KGeF3 (P21/m) by r²SCAN+rVV10 → volume of the conventional unit cell (10 atoms) 175.5 Å³, volume per atom 17.55 Å³
cubic spinel magnesium manganite by SevenNet-0 (machine-learned potential) → volume of the conventional unit cell (Z = 8) 633.9 Å³
In2Cu2BiSb (P-4m2) by PET-MAD-S 1.6 (machine-learned potential) → unit cell volume (Z = 1) 137.6 Å³
ZnSiO3 (Ibam) by PET-OMat-S (machine-learned potential) → conventional cell volume 576.6 Å³, number of formula units Z 8, volume per atom 14.41 Å³